First-principles data

| Formula | Space group | Method | Result |
|---|---|---|---|
| Rh3GeB | P4/mbm | r2SCAN | per-atom electron population of the occupied B(2p) states 2.3; band center ε_2p − E_F of occupied B states -4.99 eV |
| MgS2O6·6H2O | P-1 | HSE06 | calculated bandgap energy 7.30 eV |